Simulation summary

Calculations on Fe5Ir3 (Cmmm) (compare: elements) with DFT (PBEsol) yield a band gap in PBEsol of 0.00 eV.
With DFT (PBEsol), we obtain for AlB2-type BaGa2 (P6/mmm) (compare: elements) a band gap in PBEsol of 0.00 eV.